Simulation summary

| compound | space group | case | functional | result |
|---|---|---|---|---|
| Ni2MnS3 (nickel manganese sulfide) | #167 | - | r²SCAN | density 4.96 g/cm³; energy above competing phases 32 meV/atom; cohesive energy 4.23 eV/atom |
| Cr2ZnGeO6 | #146 | - | r²SCAN+U | electron density of states mass 2.8 m_e; effective density of conduction states at 300 K 1.2e+20 per cm³; distance to the next conduction band of its spin 0.36 eV; distance to the conduction bottom of the other spin 0.57 eV; hole mass 7.2 m_e; hole density of states mass 12 m_e |
| Mg2Ir2Al intermetallic | #127 | - | r²SCAN | interband ε2 (3 eV) 12; interband ε2 (5 eV) 8.8 |
| Ga4GeSb2Te | #121 | (211)-oriented surface | r²SCAN+rVV10 | surface energy 0.77 J/m² |
| C6H14CuN4O12 | P-1 | - | HSE | computed least direct gap 4.29 eV |
| Ba2NiPt6Si | R-3m | - | r²SCAN | states at the Fermi level per eV per atom of its element (Ba 5d) 0.12; states at the Fermi level per eV per atom of its element (Ni 3d) 0.85; states at the Fermi level per eV per atom of its element (Pt 5d) 0.31; states at the Fermi level per eV per atom of its element (Si 3p) 0.22 |
| In3TeSeS2 | #2 | P-1 order with 80% unlike pairs | r²SCAN | density of states within about 0.4 eV of the Fermi level 0.203 states/eV per atom |
| Y2Pd2Pb intermetallic | #127 | - | r²SCAN | resistivity times mean free path along worst axis 20.7 ×10⁻¹⁶ Ω m² |